crystal & space group & method & lowest optical phonon at the zone centre (negative if imaginary) [cm⁻¹] \\
\hline
LaMnNbO$_6$ & P312, #149 & DFT-PBEsol & 70.02 \\